* La2NiAs2 in P63/mmc: r²SCAN reflectance (450 nm) 33 %, reflectance (550 nm) 41 %, reflectance (633 nm) 47 %, reflectance (650 nm) 47 %
* FeNiRh4Ga2 in P4/mmm: r²SCAN reflectance (450 nm) 59 %, reflectance (550 nm) 58 %, reflectance (633 nm) 59 %, reflectance (650 nm) 59 %
* YCu2Zn3 in P6/mmm: r²SCAN reflectance (450 nm) 34 %, reflectance (550 nm) 55 %, reflectance (633 nm) 71 %, reflectance (650 nm) 72 %
* TiNbGe in P4/nmm: r²SCAN reflectance (450 nm) 53 %, reflectance (550 nm) 50 %, reflectance (633 nm) 52 %, reflectance (650 nm) 53 %
* La2Rh4Ge3As in P-4m2: r²SCAN reflectance (450 nm) 45 %, reflectance (550 nm) 45 %, reflectance (633 nm) 44 %, reflectance (650 nm) 46 %
* SrPdCu in P-6m2: r²SCAN reflectance (450 nm) 45 %, reflectance (550 nm) 46 %, reflectance (633 nm) 46 %, reflectance (650 nm) 45 %
* Sr3LaB24 in Cmmm: r²SCAN reflectance (450 nm) 30 %, reflectance (550 nm) 27 %, reflectance (633 nm) 22 %, reflectance (650 nm) 21 %
* TiNiCuGa in F-43m: r²SCAN reflectance (450 nm) 43 %, reflectance (550 nm) 43 %, reflectance (633 nm) 41 %, reflectance (650 nm) 42 %
* V6SnAs in Pm-3: r²SCAN reflectance (450 nm) 58 %, reflectance (550 nm) 59 %, reflectance (633 nm) 63 %, reflectance (650 nm) 63 %
* PtCu4Au in Pmmm: r²SCAN reflectance (450 nm) 57 %, reflectance (550 nm) 64 %, reflectance (633 nm) 65 %, reflectance (650 nm) 65 %
* TiPd6Al5 in Immm: r²SCAN reflectance (450 nm) 48 %, reflectance (550 nm) 58 %, reflectance (633 nm) 64 %, reflectance (650 nm) 65 %
* ordered Ta0.25Nb0.75Mn in P4/mmm: r²SCAN reflectance (450 nm) 62 %, reflectance (550 nm) 63 %, reflectance (633 nm) 62 %, reflectance (650 nm) 61 %